Q: What does a dielectric-dependent hybrid with spin–orbit coupling give for the β-AlGaO3–β-AlxIn1−xGaO3 (x = 0.75) heterointerface, strained to β-AlGaO3 (−201)?
A: The conduction-band offset (β-Al0.75In0.25GaO3 minus β-AlGaO3) is -0.382 eV, the computed energy gap of β-AlGaO3 is 6.335 eV and the computed energy gap of β-Al0.75In0.25GaO3 is 5.637 eV.

Task: estimate the DFT-r2SCAN result for Sc2IrO6 in P42/mnm.
Answer: Néel temperature T_N 64 K, mean-field ordering temperature 167 K and T_CW -270 K